## Ir3Zn22 [C2/m]
r²SCAN results
electronic density of states at the Fermi level N(EF): 0.27 per eV per atom

## cubic CuMn4AlSe8 [No. 216]
r²SCAN results
electronic density of states at the Fermi level N(EF): 0.39 per eV per atom

## hexagonal Sc3PdPtIn3 [No. 174]
r²SCAN results
electronic density of states at the Fermi level N(EF): 0.54 per eV per atom

## tetragonal NiRh14Al [No. 123]
r²SCAN results
electronic density of states at the Fermi level N(EF): 1.11 per eV per atom

## La2Au3Al [Pmm2]
r²SCAN results
electronic density of states at the Fermi level N(EF): 0.64 per eV per atom

## orthorhombic Y2Mg3In4 [No. 64]
r²SCAN results
electronic density of states at the Fermi level N(EF): 0.46 per eV per atom

## HfPdPtZn [I-4m2]
r²SCAN results
electronic density of states at the Fermi level N(EF): 0.23 per eV per atom

## tetragonal LaIrP [No. 109]
r²SCAN results
electronic density of states at the Fermi level N(EF): 0.53 per eV per atom

## tetragonal Pd12PtSn3 [No. 123]
r²SCAN results
electronic density of states at the Fermi level N(EF): 0.44 per eV per atom

## hexagonal Ba3Sr [No. 187]
r²SCAN results
electronic density of states at the Fermi level N(EF): 0.51 per eV per atom

## hexagonal Sc4C2TeSe [No. 187]
r²SCAN results
electronic density of states at the Fermi level N(EF): 0.19 per eV per atom

## orthorhombic Ca2Au3Ga5 [No. 36]
r²SCAN results
electronic density of states at the Fermi level N(EF): 0.34 per eV per atom

## tetragonal Hf4GaGe7 [No. 119]
r²SCAN results
electronic density of states at the Fermi level N(EF): 0.23 per eV per atom

## monoclinic Rb3Mo10O30 [No. 12]
r2SCAN+U results
electronic density of states at the Fermi level N(EF): 0.013 per eV per atom

## tetragonal CoRuSi [No. 129]
r²SCAN results
electronic density of states at the Fermi level N(EF): 0.69 per eV per atom

## tetragonal Mg3Pt4Sn [No. 139]
r²SCAN results
electronic density of states at the Fermi level N(EF): 0.24 per eV per atom

## tetragonal Ba4Mg3Al [No. 123]
r²SCAN results
electronic density of states at the Fermi level N(EF): 0.78 per eV per atom

## orthorhombic DyNiGe2 [No. 63]
r²SCAN results
electronic density of states at the Fermi level N(EF): 0.38 per eV per atom

## tetragonal La2YBi2 [No. 127]
r2SCAN+rVV10 results
electronic density of states at the Fermi level N(EF): 0.62 per eV per atom

## Ti10CrBi4Sb [I422]
r²SCAN results
electronic density of states at the Fermi level N(EF): 0.79 per eV per atom

## tetragonal Fe4RuRh15 [No. 123]
r²SCAN results
electronic density of states at the Fermi level N(EF): 0.85 per eV per atom

## orthorhombic LaYPt2Ge4 [No. 71]
r²SCAN results
electronic density of states at the Fermi level N(EF): 0.31 per eV per atom

## tetragonal Pt3ZnAl2 [No. 123]
r²SCAN results
electronic density of states at the Fermi level N(EF): 0.36 per eV per atom

## tetragonal Ag2PtIn [No. 123]
r²SCAN results
electronic density of states at the Fermi level N(EF): 0.34 per eV per atom